Crystal  Method  CBO (second layer relative to the first layer) [eV]  VBO (first layer relative to the second layer) [eV]  Calculated energy gap of the first layer [eV]  Calculated energy gap of the second layer [eV]
InxAl1−xP (x = 0.3125)/In0.125Al0.875As0.4375P0.5625, pseudomorphic on AlAs0.875P0.125(001)  HSE06+SOC  -0.015  -0.112  2.107  1.979
ZnSe0.9375Te0.0625/Zn0.25Cd0.75S on ZnSe(001)  HSE06+SOC  -0.633  0.741  2.180  2.288